Compound	Space group	System	Functional	Result
Mn$_{2}$CuIn	F-43m	-	MS-PBEl	D(E) averaged from about 0.2 eV below to about 0.2 eV above E$_{F}$ 0.498 states/eV per atom; Fermi velocity averaged over the Fermi surface 4.174 10⁵ m/s; spin polarisation near the Fermi level -10.01 %; largest atomic spin magnetic moment 3.689 μB
A15 Ta$_{3}$Au	Pm-3n	-	TASK	D(E) averaged from about 0.2 eV below to about 0.2 eV above E$_{F}$ 1.206 states/eV per atom
TaWSi$_{3}$C$_{5}$	P3m1	-	r2SCAN	D(E) averaged from about 0.2 eV below to about 0.2 eV above E$_{F}$ 0.211 states/eV per atom
YPd$_{2}$Zn$_{3}$	P6/mmm	on the lattice of YPd2Al3	r2SCAN+D3(BJ)	D(E) averaged from about 0.2 eV below to about 0.2 eV above E$_{F}$ 0.545 states/eV per atom
CaLiSb	I4/mmm	-	r2SCAN+SOC	D(E) averaged from about 0.2 eV below to about 0.2 eV above E$_{F}$ 0.140 states/eV per atom
Fe$_{2}$Co$_{2}$PtNi (10-10) surface	P-3m1	3.5 Å film	BEEF-vdW	D(E) averaged from about 0.2 eV below to about 0.2 eV above E$_{F}$ 0.798 states/eV per atom; spin polarisation near the Fermi level -54.74 %; largest atomic spin magnetic moment 2.968 μB
rock-salt GaTe	Fm-3m	+1% uniaxial strain along [110], other dimensions held	PBEsol	D(E) averaged from about 0.2 eV below to about 0.2 eV above E$_{F}$ 0.392 states/eV per atom; Fermi velocity averaged over the Fermi surface 11.62 10⁵ m/s; energy relative to the unstrained structure 0.467 meV per atom; uniaxial stress σ (positive in tension) 0.806 GPa
MgZr$_{3}$C	Pm-3m	-	PBEsol	D(E) averaged from about 0.2 eV below to about 0.2 eV above E$_{F}$ 0.551 states/eV per atom; Voigt–Reuss–Hill shear modulus 85.48 GPa; Young's modulus (Voigt–Reuss–Hill average) 209.3 GPa; C11 269.7 GPa; C12 55.12 GPa; C44 73.39 GPa
ZrPt5Ag2	I4/mmm	on the lattice of ZrPt5Cu2	PBEsol	D(E) averaged from about 0.2 eV below to about 0.2 eV above E$_{F}$ 0.504 states/eV per atom; Voigt–Reuss–Hill shear modulus 99.27 GPa; Young's modulus (Voigt–Reuss–Hill average) 270.2 GPa; C11 433.6 GPa; C12 215.3 GPa; C13 310.9 GPa
Y$_{2}$CuZn$_{4}$Ga$_{3}$	P-4m2	-	MGGAC	D(E) averaged from about 0.2 eV below to about 0.2 eV above E$_{F}$ 0.312 states/eV per atom
FeRh$_{3}$Al$_{2}$ (1 0 1) surface	P4/mmm	8.4 Å film	PBEsol	D(E) averaged from about 0.2 eV below to about 0.2 eV above E$_{F}$ 0.560 states/eV per atom; spin polarisation near the Fermi level -42.13 %; largest atomic spin magnetic moment 3.229 μB
PbSi$_{4}$C$_{3}$Ge$_{2}$	Imm2	-	GFN1-xTB (tight binding)	D(E) averaged from about 0.2 eV below to about 0.2 eV above E$_{F}$ 0.177 states/eV per atom